Calculated properties

AlHgSbTe (space group R3m); PET-OMAD-S+D3(BJ) (machine-learned potential); wavenumber of the lowest-lying optical phonon at the Brillouin zone centre (negative if imaginary): 18.18 cm-1
GaB2P3 (space group P3m1), -0.8% biaxial strain in the (0001) plane; PBEsol; wavenumber of the lowest-lying optical phonon at the Brillouin zone centre (negative if imaginary): 102.7 cm-1
Cr4GaMg (space group P4/nmm); PET-OMat-S (machine-learned potential) (remark: not the ground state); wavenumber of the lowest-lying optical phonon at the Brillouin zone centre (negative if imaginary): 54.28 cm-1
IrIn6 (space group P4/mmm); HSE06; wavenumber of the lowest-lying optical phonon at the Brillouin zone centre (negative if imaginary): 30.83 cm-1
AlIn5P6 (space group Pmm2); r²SCAN; wavenumber of the lowest-lying optical phonon at the Brillouin zone centre (negative if imaginary): 51.67 cm-1; lattice thermal conductivity (κxx + κyy + κzz)/3 at 300 K: 29.75 W/(m·K); isotropic average of the lattice thermal conductivity tensor at 300 K in the absence of isotopic disorder: 29.87 W/(m·K)
AgGe2NaPt (space group I-4m2); HSE06; wavenumber of the lowest-lying optical phonon at the Brillouin zone centre (negative if imaginary): 20.02 cm-1
brownmillerite Sr2In2O5 (space group Ima2), +2% uniaxial strain along [001]; PBEsol; wavenumber of the lowest-lying optical phonon at the Brillouin zone centre (negative if imaginary): 68.80 cm-1
tetradymite-type Sb2SeTe2 (space group R-3m); rVV10; wavenumber of the lowest-lying optical phonon at the Brillouin zone centre (negative if imaginary): 42.77 cm-1